Computed values

## LuTiO3 [Pnma]
r²SCAN+U results
Curie temperature: 58 K
mean field temperature: 81 K
Curie Weiss temperature: 81 K
magnon bandwidth: 81 meV
spin wave stiffness: 102 meV Å²
exchange stiffness: 0.72 pJ/m

## Sc5Rh4Sn [P4/mmm]
r²SCAN results
nearest neighbours (Sc–Rh): 2.77 Å
nearest neighbours (Sn–Sn): 3.17 Å

## Y8PtP3Te4 [R-3m]
r²SCAN+rVV10 results
volume: 26.1 Å³/atom

## NbSTe [Cm], at 6 GPa
SOGGA results
remark: doubtful: the average over energy may be far from the value at the Fermi level itself, and can even change the other way
density of states within about 0.4 eV of the Fermi level: 0.697 states/eV per atom